1. Ti3CSe3 (space group P21/m, #11): r²SCAN energy above the convex hull 32 meV atom⁻¹, cohesive energy (E_coh) 5.40 eV atom⁻¹, DOS at the Fermi level 0.29 per eV per atom, bare linear specific-heat coefficient γb 4.69 mJ/(mol K²), ρ 5.44 g/cm3